Crystal  Symmetry  Case  Functional  Remark  Result  measured
Tc2ScHgO8  P-3m1, No. 164  -  r2SCAN+rVV10  -  site moments (Sc) 0.05 μB; site moments (Tc) 0.15 μB  -
Ca2Mg5Si8O22(OH)2  C2/m  -  r2SCAN  -  formation energy -3.00 eV per atom  formation enthalpy = -12302 kJ/mol (tremolite, 298 K, mostly phase equilibria)
Ta4N5  I4/m  -  r2SCAN+DMFT at 600 K  -  magnetic ions' share of the states at the poorer edge of the gap by DMFT, taken as 0 if there is no gap or a wide band sets it 0.00 %  -
Sn2Ir2VNb  Pm, No. 6  -  r2SCAN  -  electron effective mass 0.47 electron masses  -
AlCuGeS4  I-4, No. 82  Cr_Cu center, in the growth that favours it most  r2SCAN with HSE06 band edges  further charges may be stable  formation energy with Fermi level at valence band top (charge +1) 0.34 eV; formation energy with Fermi level at valence band top (charge 0) 1.73 eV; formation energy with Fermi level at valence band top (charge -1) 4.52 eV  -
CsHg4I  F-43m  -  r2SCAN  -  volume 36.0 Å³ per atom  -
NaBeScTe3  Cmcm  -  r2SCAN shifted to the HSE06 gap with spin–orbit coupling  -  theoretical onset above band gap 0.17 eV; onset of direct absorption at 10 per μm 2.07 eV; direct absorption at 589 nm 11 per μm; efficiency of an ideal solar cell 0.5 μm thick by direct absorption 27.7 %  -
ScSb3Te6  R-3m, No. 166  Sb_Sc center, in the growth that favours it most  r2SCAN+rVV10 with HSE06 band edges  further charges may be stable; Its formation energy is below zero at every Fermi level, so either the crystal takes up this defect in bulk, or a competing phase that would limit it isn't listed  formation energy with Fermi level at valence band top (charge 0) -0.23 eV  -
Zr4NiCu  I422  -  r2SCAN  -  interband ε2 (0.5 eV) 114; interband ε2 (0.75 eV) 83; interband ε2 (1 eV) 71; interband ε2 (1.25 eV) 39; interband ε2 (1.5 eV) 31; interband ε2 (2 eV) 18  -
bismuth orthoarsenate (BiAsO4)  I41/a, No. 88  -  Boltzmann equation in r2SCAN  -  share of the lattice thermal conductivity that is tunnelling between modes at 300 K by the Boltzmann equation in r2SCAN 12.92 %; ratio of the best direction's lattice thermal conductivity to the worst's at 300 K by the Boltzmann equation in r2SCAN 1.48; lattice thermal conductivity in its worst direction at 300 K by the Boltzmann equation in r2SCAN 1.96 W/(m K); mean width of the phonons, as a share of their frequency, at 300 K by the Boltzmann equation in r2SCAN 2.64 %; mean lattice thermal conductivity at 300 K by the Boltzmann equation in r2SCAN 2.60 W/(m K); mean lattice thermal conductivity in r2SCAN at 300 K in grains of 20 nm 1.71 W/(m K)  -
TaHf3S2Te5Se  Pm, No. 6  +1.5% biaxial strain in the (010) plane  MS-B86bl  -  theoretical band gap 0.00 eV  -
Si(100)–La5Si3 interface  -  -  r2SCAN  -  interface energy 0.137 J/m²  -